DFT results

Q: What does r2SCAN+rVV10 give for AlLiPo2 (I-42d)?
A: The nearest neighbours (Al–Po) is 2.72 Å and the nearest neighbours (Li–Po) is 2.82 Å.

Q: What does r2SCAN give for MoNbRu (P4/nmm)?
A: The nearest neighbours (Nb–Ru) is 2.62 Å and the nearest neighbours (Mo–Mo) is 2.68 Å.